Calculated properties

Within HSE06 + spin-orbit coupling, Zn0.4375Mg0.5625S/Hg0.3125Zn0.625Mg0.0625S on GaAs(001) is found to have a conduction-band edge of Hg0.3125Zn0.625Mg0.0625S above that of Zn0.4375Mg0.5625S of -1.055 eV, a valence-band edge of Zn0.4375Mg0.5625S above that of Hg0.3125Zn0.625Mg0.0625S of -0.667 eV, a computed Eg(Zn0.4375Mg0.5625S) of 3.779 eV and a computed Eg(Hg0.3125Zn0.625Mg0.0625S) of 2.058 eV.

the Hg0.6875Mg0.3125Te/Hg0.5Cd0.125Mg0.375Te interface on CdTe(001) was studied in HSE06 + spin-orbit coupling, where its conduction-band edge of Hg0.5Cd0.125Mg0.375Te above that of Hg0.6875Mg0.3125Te equals 0.310 eV, its valence-band edge of Hg0.6875Mg0.3125Te above that of Hg0.5Cd0.125Mg0.375Te equals 0.133 eV, its computed Eg(Hg0.6875Mg0.3125Te) equals 0.524 eV and its computed Eg(Hg0.5Cd0.125Mg0.375Te) equals 0.968 eV.

In0.4375Al0.5625P0.1875Sb0.8125/InAs on InAs(001) was studied in HSE06 + spin-orbit coupling, where its conduction-band edge of InAs above that of In0.4375Al0.5625P0.1875Sb0.8125 equals -1.285 eV, its valence-band edge of In0.4375Al0.5625P0.1875Sb0.8125 above that of InAs equals 0.372 eV, its computed Eg(In0.4375Al0.5625P0.1875Sb0.8125) equals 1.213 eV and its computed Eg(InAs) equals 0.300 eV.

the In0.8125Ga0.1875As/In0.5625Al0.4375As interface on InP(001) was studied in HSE06 + spin-orbit coupling, where its conduction-band edge of In0.5625Al0.4375As above that of In0.8125Ga0.1875As equals 0.558 eV, its valence-band edge of In0.8125Ga0.1875As above that of In0.5625Al0.4375As equals 0.313 eV, its computed Eg(In0.8125Ga0.1875As) equals 0.421 eV and its computed Eg(In0.5625Al0.4375As) equals 1.293 eV.